Simulation summary

crystal; symmetry; case; theory; remark; result
ScTaO4; Cmmm; -2% uniaxial strain along [010]; PBEsol; -; "⟨ε∞⟩ 5.403; mean long-wavelength refractive index 2.325"
AuAlS2; R-3m, no. 166; -; AK13; -; "⟨ε∞⟩ 6.155; mean long-wavelength refractive index 2.481; refractive index difference ne − no 0.453"
BaTiN2; P4/nmm; -; GAM; doubtful; "⟨ε∞⟩ 8.881; mean long-wavelength refractive index 2.980"
RbTlSc2Te4; P-6m2, no. 187; -; PBEsol; doubtful; "⟨ε∞⟩ 10.48; mean long-wavelength refractive index 3.237"
NaLuPoTe; P3m1, no. 156; 3/3 superlattice; PBEsol; -; "⟨ε∞⟩ 8.691; mean long-wavelength refractive index 2.948"
Cd2Si2PAs3; C2, no. 5; -; PBEsol; doubtful; "⟨ε∞⟩ 12.96; mean long-wavelength refractive index 3.601"
Tl2H2I3Br; Fmm2; -; r2SCAN; -; "⟨ε∞⟩ 4.768; mean long-wavelength refractive index 2.183"